Task: estimate the r2SCAN+rVV10 result for GdLiBr4 in I41/a.
Answer: energy offset of the next same-spin conduction band 0.00 eV, energy offset to the CBM of the other spin channel 1.05 eV, mh 2.2 m_e, valence band DOS mass 4.7 m_e, effective density of states in the valence band at 300 K 2.5e+20 cm⁻³ and VB1–VB2 splitting in the spin channel of the VBM 0.00 eV